compound & symmetry & theory & result \\
\hline
Y5Si4 & P41212 & r²SCAN & magnetisation 0.056 T; spin polarisation at Fermi level 1 % \\
I$_6$Li$_2$NaNp & R3 & r2SCAN+rVV10 & magnetisation 0.13 T \\
CaNi$_2$O$_4$ & Cmcm & r2SCAN+U & magnetisation 0.33 T; spin polarisation at Fermi level 100 % \\
Pd$_7$Pt$_4$Ru & P$\bar{3}$m1 & r²SCAN & magnetisation 0.14 T; spin polarisation at Fermi level -28 % \\
FeNi$_3$Pd$_{12}$ & P4/mmm & r²SCAN & magnetisation 0.53 T \\
Br$_6$Fr$_2$LiPu & Fm$\bar{3}$m & r2SCAN+U & magnetisation 0.16 T \\
IrLi$_2$O$_6$Tl$_2$ & C2/m & r²SCAN & magnetisation 0.082 T; spin polarisation at Fermi level -100 % \\
Ce$_2$K$_3$S$_6$V & C2/m & r2SCAN+rVV10 & magnetisation 0.15 T; spin polarisation at Fermi level 100 % \\
Au$_4$HfMn & C2/m & r²SCAN & magnetisation 0.49 T; spin polarisation at Fermi level 23 % \\
Br$_2$Ca$_2$Cu$_3$O$_4$ & I4/mmm & r²SCAN & magnetisation 0.063 T \\
AuGe$_2$La$_2$Zn & Pmm2 & r²SCAN & magnetisation 0.023 T; spin polarisation at Fermi level 5 % \\
Cl$_6$NpY & C2 & r2SCAN+rVV10 & magnetisation 0.19 T \\